| Compound | Space group | Case | Functional | Remark | Result |
|---|---|---|---|---|---|
| orthorhombic LaMg$_{2}$TaN$_{4}$ | Pmn2$_{1}$, No. 31 | - | r2SCAN | - | vibrational free energy at 50 K 68 meV/atom; vibrational free energy at 100 K 66 meV/atom; vibrational free energy at 200 K 57 meV/atom; vibrational free energy at 298 K 40 meV/atom; vibrational free energy at 600 K -46 meV/atom; vibrational free energy at 1000 K -216 meV/atom |
| monoclinic Nb$_{3}$TcO$_{10}$ | C2/m, No. 12 | - | r2SCAN | - | atomic volume 14.0 A^3/atom |
| monoclinic SbSe$_{2}$ | C2/m, No. 12 | - | HSE06+D3 | - | theoretical bandgap 1.25 eV |
| Li4 Te8 U1 Y3 | #166 | - | r²SCAN+rVV10 | - | minimum lithium–tellurium bond distance d$_{min}$ 3.00 Å; minimum yttrium–tellurium bond distance d$_{min}$ 3.08 Å; minimum uranium–tellurium bond distance d$_{min}$ 3.13 Å |
| monoclinic BaHf(PO$_{4}$)$_{2}$ | C2/m, No. 12 | electrons in the conduction band | HSE06 + spin-orbit coupling | - | maximum power factor divided by relaxation time at 300 K 9.5 ×10¹⁰ W/(m K² s); maximum power factor divided by relaxation time at 600 K 20 ×10¹⁰ W/(m K² s); maximum power factor divided by relaxation time at 900 K 25 ×10¹⁰ W/(m K² s) |
| monoclinic BePb$_{3}$S$_{4}$ | C2/m, No. 12 | - | PBEsol | - | transverse sound velocity v$_{t}$ of the polycrystalline aggregate 1.650 km s⁻¹; Debye temperature from elastic constants 187.3 K |
| copper diselenide (101)/ruthenium diarsenide (101) interface | - | - | r²SCAN+rVV10 | this method failed a lab check: work of separation | work of separation W$_{sep}$ 1.66 J/m² |
| triclinic C$_{9}$H$_{11}$N$_{3}$O$_{3}$S$_{2}$ | P$\bar{1}$, No. 2 | - | r²SCAN+rVV10 shifted to the HSE06 gap | - | refractive index n (λ → ∞) 1.81; optical dielectric constant 3.27; 589 nm refractive index 1.86; Δn(λ → ∞) 0.361; birefringence at 589 nm 0.422; Abbe number 21 |
| trigonal MnS$_{2}$O$_{6}$F$_{2}$ (manganese(II) fluorosulfate) | P$\bar{3}$, No. 147 | - | r²SCAN+U+rVV10 | - | V$_{zz}$(F) 24.6 ×10²¹ V/m²; EFG asymmetry parameter η at the F site 0.00 |
| tetragonal ScPd$_{6}$Te | P4/mmm, No. 123 | - | r2SCAN | - | elastic tensor component C$_{11}$ 209 GPa; elastic tensor component C$_{12}$ 126 GPa; elastic tensor component C$_{13}$ 121 GPa; elastic tensor component C$_{33}$ 195 GPa; elastic tensor component C$_{44}$ 52.4 GPa; elastic tensor component C$_{66}$ 68.2 GPa |
| triclinic AlPSe$_{3}$S | P1, No. 1 | - | r²SCAN+rVV10 | - | ∂E$_{g}$/∂p -122 meV/GPa; theoretical band gap volume deformation potential 3.11 eV; theoretical direct band gap deformation potential ∂E$_{g}$,dir/∂ln V 0.30 eV; incompressibility K 25.5 GPa |
| monoclinic YAsP$_{4}$ | P2$_{1}$/m, No. 11 | calculated at 300 K | r2SCAN | - | upper cut-off frequency enclosing 50% of the integrated spectral thermal conductivity κ(ω) 60 1/cm; upper cut-off frequency enclosing 90% of the integrated spectral thermal conductivity κ(ω) 129 1/cm |
| tetragonal WFeRhIr | I$\bar{4}$m2, No. 119 | - | r2SCAN | - | absorptive part of the interband relative permittivity at 0.5 eV 46; absorptive part of the interband relative permittivity at 0.75 eV 24; absorptive part of the interband relative permittivity at 1 eV 25; absorptive part of the interband relative permittivity at 1.25 eV 29; absorptive part of the interband relative permittivity at 1.5 eV 29; absorptive part of the interband relative permittivity at 2 eV 34 |
| interface of GaAsSb (62.5% Sb) with GaAsSb (43.75% Sb), pseudomorphic on InP(001) | - | - | HSE06 + spin-orbit coupling | - | conduction band offset (GaAs$_{0.5625}$Sb$_{0.4375}$ relative to GaAs$_{0.375}$Sb$_{0.625}$) -0.108 eV; valence band offset (GaAs$_{0.375}$Sb$_{0.625}$ relative to GaAs$_{0.5625}$Sb$_{0.4375}$) 0.151 eV; theoretical energy gap of GaAs$_{0.375}$Sb$_{0.625}$ 0.648 eV; theoretical energy gap of GaAs$_{0.5625}$Sb$_{0.4375}$ 0.690 eV |
| amorphous ZrO2 | - | interstitial Ag | HSE06 | this method failed its lab check; a learned potential made the glass | standard deviation of the (+2/+1) trap level above E$_{V}$ among sites 0.27 eV; standard deviation of the (+1/0) trap level above E$_{V}$ among sites 0.21 eV; standard deviation of the (0/-1) trap level above E$_{V}$ among sites 0.33 eV; standard deviation of the (+1/-1) trap level above E$_{V}$ among sites 0.24 eV |
| trigonal VPt$_{2}$SSe$_{5}$ | P3m1, No. 156 | nonmagnetic calculation | rVV10 | - | length of lattice vector a 3.678 Å; c 16.33 Å; mass per unit volume 7.534 g/cm³; mean nearest-neighbour (NN) spacing 2.532 Å |
| orthorhombic CaNiPtO$_{4}$ | Imma, No. 74 | - | r²SCAN+U | - | T$_{MF}$ 18 K; Curie–Weiss θ 6.4 K; energy width of the spin-wave spectrum 11 meV; maximum spin-wave velocity 1.0 km s⁻¹; slowest spin-wave velocity v$_{sw}$ 0.14 km s⁻¹ |
| rhombohedral CsTlO$_{2}$ | R$\bar{3}$m, No. 166 | -2.25% biaxial strain parallel to (0001), zero out-of-plane strain | PBEsol | without LO-TO splitting | highest optical phonon frequency at Γ 426 1/cm |
| cubic cesium lead bromide (100)/monoclinic gallium oxide (100) interface | - | - | r²SCAN+rVV10 | - | work of separation W$_{sep}$ 0.482 J/m²; shortest interatomic distance across the interface 2.83 Å; interface dipole Δ -0.295 eV |
| tetragonal TlGaTe$_{2}$ (thallium gallium ditelluride) | I4/mcm, No. 140 | calculated at 300 K | r²SCAN+rVV10 | - | phonon frequency below which 50% of the heat is carried for a grain size of 100 nm 56 1/cm; phonon frequency below which 90% of the heat is carried for a grain size of 100 nm 196 1/cm |
| Sc3Ir2In | P4/mmm | - | r2SCAN | - | ρλ figure of merit for c-axis transport 15.55 10⁻¹⁶ Ω m² |
| orthorhombic TiZnGaAl | Pmmm, No. 47 | - | r2SCAN | - | intrinsic resistivity at 300 K 7.1 μΩ·cm |
| cubic Cs$_{2}$MgFeC$_{6}$N$_{6}$ | Fm$\bar{3}$m, No. 225 | Xe$_\text{i}^{0}$ defect, cell size N$_{atoms}$ = 32 | HSE06 | - | theoretical max. energy gap near E$_{F}$ 5.241 eV; theoretical HOMO-LUMO energy gap ΔE$_{HL}$ 5.241 eV |
| triclinic OsBrCl$_{4}$ | P$\bar{1}$, No. 2 | - | r²SCAN+rVV10 | - | distance to the convex hull 0.0 meV/atom; cohesive energy of the solid 3.14 eV atom⁻¹; mass per unit volume 4.54 g/cm³; formation energy E$_{f}$ calculated with spin–orbit coupling (SOC) -0.589 eV atom⁻¹ |
| SrHg(111)/trigonal silica(10$\bar{1}$0) interface | - | - | r²SCAN+rVV10 | - | shortest interatomic distance across the interface 2.48 Å |
| tetragonal Ru$_{2}$CrAl | P4/mmm, No. 123 | - | r2SCAN | - | ħω_p 3.59 eV; rms Fermi velocity ⟨v_F²⟩^(1/2) 3.94 ×10⁵ m/s; ρλ 17.4 ×10⁻¹⁶ Ω m²; ħω_p,min 1.08 eV; max. plasma freq. 4.33 eV; product of bulk resistivity and mean free path (ρ$_{0λ}$) along the optimal axis 11.9 ×10⁻¹⁶ Ω m² |
| trigonal CaSbAsO$_{6}$ | P312, No. 149 | - | HSE06 | - | electron effective mass m* 0.42 m_0 |
| MgNiSiO$_{4}$ olivine | - | - | r²SCAN+U | - | distance to the convex hull 0.0 meV/atom; mass per unit volume 4.04 g/cm³ |
| InGeO3 | C2/c | - | r2SCAN | - | elastic shear modulus 36.5 GPa; E 97.4 GPa; Poisson's ratio 0.33; mass per unit volume 5.66 g/cm³; incompressibility K 97.3 GPa; universal anisotropy factor A$_{U}$ 0.73 |
| SrAl2Bi2 | R-3m | - | HSE06+D3 | without spin-orbit coupling | theoretical bandgap 0.00 eV |
| Co3InSn2 | P6/mmm | - | r²SCAN + spin-orbit coupling | - | orbital magnetic moment of cobalt with spins along the b axis 0.071 μB; orbital moment μ$_{L}$ of Co with magnetisation parallel to [210] 0.064 μB |
| triclinic NiSc$_{6}$Br$_{10}$ | P$\bar{1}$, No. 2 | - | r²SCAN+rVV10 shifted to the HSE06 gap | - | n (λ = 589 nm, E at 57° to c) 1.86; refractive index at 589 nm in a direction 21° from the a axis 1.94; real part of the refractive index at 589 nm with the electric field 27° off the b axis 2.15 |